First-principles data

According to DFT-r2SCAN, orthorhombic InAlAs2 (#38) (remark: doubtful) has a cell volume of 166.0 Å³ and a number of formula units Z of 2.
At the DFT-HSE06 level, orthorhombic Hf2IrSi2 (#71) shows a cell volume (Z = 2) of 162.5 Å³ and a volume per atom of 16.25 Å³.
At the vdW-DF2 level, orthorhombic perovskite neodymium gallium oxide shows a cell volume of 254.2 Å³ and a number of atoms in the cell of 20.
According to DFT-r2SCAN, hexagonal Ag5In (#187) has a cell volume (Z = 1) of 110.1 Å³.
At the DFT-r2SCAN level, triclinic silver metagermanate (Ag2GeO3) (#2) shows a cell volume (12 atoms) of 162.2 Å³.
At the DFT-PBEsol level, orthorhombic BaSrMg5Ag5 (#47) shows a cell volume (12 atoms) of 280.0 Å³ and a volume per atom of 23.33 Å³.
According to DFT-PBE, trigonal Ga2NP (#156) has a cell volume (4 atoms) of 64.55 Å³.
According to DFT-r2SCAN, double perovskite Sr2CdTeO6 has a cell volume (Z = 2) of 275.4 Å³.
At the DFT-PBE level, Cs6GaSb3 (P21/m) shows a cell volume of 939.4 Å³ and a number of atoms in the cell of 20.
At the DFT-r2SCAN level, monoclinic NaLi2Tl3Cu2In2S10 (#5) shows a cell volume (40 atoms) of 936.0 Å³.
According to PET-OMat-S (machine-learned potential), PtNiGeSi (P21) has a cell volume of 115.3 Å³ and a number of formula units Z of 2.
According to optB88-vdW, trigonal W2VSi2C5 (#156) has a cell volume of 117.4 Å³ and a number of atoms in the cell of 10.